We ran HSE on Li2AgF3 [P-3m1] and found that its mean atomic volume is 10.2 Å3/atom. When FrAmCl6 [R-3m] is calculated with r2SCAN+rVV10, the mean atomic volume is 32.1 Å3/atom.